Task: estimate the r²SCAN result for Mn₅Pd₄Ga₃ (space group P4/mmm, tetragonal).
Answer: density 8.74 g/cm³, cohesion energy 3.85 eV atom⁻¹ and electronic density of states at the Fermi level N(EF) 0.37 per eV per atom

Task: estimate the r²SCAN result for Ir4Bi3SbSe4 (space group R3).
Answer: computed VBM–CBM gap 0.8 eV

Q: What does HSE give for LuBi3O6 (space group R-3)?
A: The computed VBM–CBM gap is 3.5 eV.

Task: estimate the r2SCAN+U result for Sr2CrO4Cl (space group Pbcm).
Answer: specific heat cv at 298 K 0.493 J/g·K

Task: estimate the r²SCAN result for Ba₂LaAuO₆ (space group Fm3̄m, cubic).
Answer: cell volume per atom 16 Å³/atom

Q: What does HSE give for Sc₂TiN₃ (space group Cmcm, orthorhombic) (remark: doubtful: it includes the strain energy of another functional's geometry)?
A: The ΔEf is -2.0 eV atom⁻¹.

Q: What does a fit to the RPA's screening (on r2SCAN's bands) give for Si₂₈B₄C₃₁ (space group P4̄3m, cubic)?
A: The screening wave vector is 1.42 Å⁻¹.

Q: What does HSE06 + SOC give for conduction-band electrons in SrTi₂O₅ (space group Cmcm, orthorhombic)?
A: The peak τ-scaled power factor σS²/τ at room temperature is 10 ×10¹⁰ W/(m K² s), the peak τ-scaled power factor σS²/τ at 600 K is 19 ×10¹⁰ W/(m K² s) and the peak τ-scaled power factor σS²/τ at 900 K is 25 ×10¹⁰ W/(m K² s).